- Pt2BaGeSi (P4/nmm): r2SCAN total DOS at the Fermi energy calculated with SOC 0.47 per eV per atom
- Hf3BSe3 (P21/m): r2SCAN total DOS at the Fermi energy calculated with SOC 0.22 per eV per atom
- Ca6Ga2Sb (Immm): r2SCAN total DOS at the Fermi energy calculated with SOC 0.46 per eV per atom
- AmN (Fm-3m): r2SCAN total DOS at the Fermi energy calculated with SOC 1.44 per eV per atom
- Zn5Au4Sc2 (Fmmm): r2SCAN total DOS at the Fermi energy calculated with SOC 0.28 per eV per atom
- Zr2Hf3Sc4 (P3m1): r2SCAN total DOS at the Fermi energy calculated with SOC 0.81 per eV per atom, binding energy per atom relative to free atoms (SOC included) 4.99 eV atom⁻¹
- Ir2Ca2B (Immm): r2SCAN total DOS at the Fermi energy calculated with SOC 0.26 per eV per atom, binding energy per atom relative to free atoms (SOC included) 5.11 eV atom⁻¹
- MnCoTe2 (P-4m2): r2SCAN+rVV10 total DOS at the Fermi energy calculated with SOC 0.35 per eV per atom
- AlZnTa (Amm2): r2SCAN total DOS at the Fermi energy calculated with SOC 0.18 per eV per atom, binding energy per atom relative to free atoms (SOC included) 4.52 eV atom⁻¹
- Pt3Zr2Mg2 (R3m): r2SCAN total DOS at the Fermi energy calculated with SOC 0.19 per eV per atom, binding energy per atom relative to free atoms (SOC included) 5.24 eV atom⁻¹
- LiBaPaSe3 (P21/m): r2SCAN+rVV10 total DOS at the Fermi energy calculated with SOC 0.12 per eV per atom
- InAuBa2 (P4/mmm): r2SCAN total DOS at the Fermi energy calculated with SOC 0.65 per eV per atom